compound & space group & theory & result \\
\hline
Ba2Mn3Sb2O2 & I4/mmm & PBEsol & cell volume (Z = 2) 348.7 Å³ \\
LiAlSi3C4 & P63mc & r2SCAN & cell volume (18 atoms) 181.4 Å³ \\
HfGeO$_{4}$ & #31 & PBEsol & cell volume 212.6 Å³; number of formula units Z 2; volume per atom 17.71 Å³ \\
ordered CuInS$_{1.5}$Te$_{0.5}$ & #5 & PET-MAD-S 1.6+D3(BJ) (machine-learned potential) & cell volume 364.7 Å³; number of atoms in the cell 16; volume per atom 22.80 Å³ \\
L12 TiZn$_{3}$ & #221 & WC & cell volume (4 atoms) 56.83 Å³ \\
Mn$_{3}$Co$_{2}$Ge$_{5}$ & #164 & r2SCAN & cell volume 149.2 Å³; number of atoms in the cell 10 \\
cubic BaTiO$_{3}$ & - & PBEsol & cell volume 63.25 Å³; number of atoms in the cell 5 \\
Ti$_{3}$F$_{6}$Br$_{2}$Cl$_{4}$ & #12 & r²SCAN+D3(BJ)-ATM & cell volume (30 atoms) 699.4 Å³ \\
Cu$_{9}$In$_{2}$Ge & #123 & MACE-MPA-0 (machine-learned potential) & cell volume 166.4 Å³; number of formula units Z 1 \\
TiNbAlC & #164 & PET-OMat-S (machine-learned potential) & cell volume 230.5 Å³; number of formula units Z 4 \\
SrNiGe$_{3}$ & #107 & r2SCAN & cell volume (10 atoms) 189.9 Å³; volume per atom 18.99 Å³ \\
TiTa2Nb5 & I4/mmm & r2SCAN & cell volume (16 atoms) 286.1 Å³ \\